## W-phase Zn2YMg
DFT (PBEsol) results
unit-cell volume (Z = 4): 304.8 Å³

## NiGdO2 (#11)
r2SCAN meta-GGA results
unit-cell volume (8 atoms): 124.6 Å³

## ZnH2CdO2Cl2 (#156)
DFT-LDA results
unit-cell volume: 104.1 Å³
number of formula units Z: 1
volume per atom: 13.02 Å³

## WLa6O12 (#148)
HSEsol results
unit-cell volume (hexagonal axes): 886.4 Å³
number of formula units Z: 3

## SnHgAg2S2Se2 (#1)
r2SCAN meta-GGA results
unit-cell volume (16 atoms): 422.1 Å³

## PtLi2H6 (#225)
DFT (PBEsol) results
unit-cell volume (Z = 4): 286.4 Å³

## Mg2SnCdTe4 (#82)
PET-MAD-S 1.6 (machine-learned potential) results
unit-cell volume: 591.4 Å³
number of formula units Z: 2
volume per atom: 36.96 Å³

## PbSi4C7 (#174)
PBE+D3(BJ) results
unit-cell volume: 161.0 Å³
number of atoms in the cell: 12

## Pd4ScHfMg2Sr2 (#21)
optPBE-vdW results
unit-cell volume (20 atoms): 466.3 Å³

## La4Cu2O4Se3 (R-3m)
r2SCAN+rVV10 results
unit-cell volume (hexagonal axes): 753.1 Å³
number of atoms in the cell: 39

## Be4HgSSe4 (#160)
r2SCAN meta-GGA results
unit-cell volume (hexagonal axes, 30 atoms): 562.1 Å³
volume per atom: 18.74 Å³

## MnYBr (#164)
r2SCAN+rVV10 results
unit-cell volume: 150.3 Å³
number of atoms in the cell: 6
volume per atom: 25.05 Å³

## PtAgSe4 (#74)
r2SCAN+rVV10 results
unit-cell volume (24 atoms): 574.8 Å³

## CrScO3 (#5)
r2SCAN meta-GGA results
unit-cell volume: 853.6 Å³
number of atoms in the cell: 80

## Sn9Ti3O16 (#21)
r2SCAN+U results
unit-cell volume: 882.6 Å³
number of formula units Z: 2

## La2TaNb3Co4 (C222)
HSEsol+SOC results
unit-cell volume: 363.3 Å³
number of formula units Z: 2

## phenakite-type AlLiGeO4
r2SCAN meta-GGA results
unit-cell volume (hexagonal axes): 1509 Å³
number of formula units Z: 18

## monoclinic GaTlSe2 (#15)
HSE06 hybrid DFT results
remark: it relaxed far from the starting structure
unit-cell volume (Z = 16): 1876 Å³

## VAg3O4 (#121)
r2SCAN meta-GGA results
unit-cell volume (Z = 2): 243.0 Å³
volume per atom: 15.19 Å³

## PtLaAs (#109)
DFT (PBEsol) results
unit-cell volume (Z = 4): 265.0 Å³

## In2LaO4I (#123)
mBEEF results
unit-cell volume: 151.3 Å³
number of formula units Z: 1

## NiSnSb (#216)
MACE-MPA-0 (machine-learned potential) results
unit-cell volume: 261.3 Å³
number of atoms in the cell: 12
volume per atom: 21.77 Å³

## Ag4P2S7 (#15)
r2SCAN meta-GGA results
unit-cell volume: 1113 Å³
number of atoms in the cell: 52

## IrTaB (#62)
DFT (PBE) results
unit-cell volume (12 atoms): 153.6 Å³